Cd2HgTe3 (space group Cmc21) / r2SCAN + SOC (remark: The undoped crystal's own electrons and holes change the coefficient by 10 μV/K or more up to 10¹⁸ per cm³ at 600 K and up to 10¹⁹ at 900 K, and the second set's often at heavier doping and lower temperature too. Those values, of which some even have their sign reversed, hang on the gap, and on giving electrons and holes the same relaxation time. r2SCAN usually makes a gap too narrow. HSE06 gives these bands a gap of 0.76 eV) / Seebeck coefficient S_c of the undoped material at 300 K: -682 μV/K / Seebeck coefficient S_c of the undoped material at 600 K: -334 μV/K / Seebeck coefficient S_c of the undoped material at 900 K: -224 μV/K
MgS (space group F-43m), F_S / r2SCAN with HSE06 band edges / ZPL energy for hole capture by the 0 charge state: 3.59 eV / average vibrational quantum for hole capture by a center of charge 0: 35 meV / PL peak position for radiative hole capture by the 0 charge state: 2.71 eV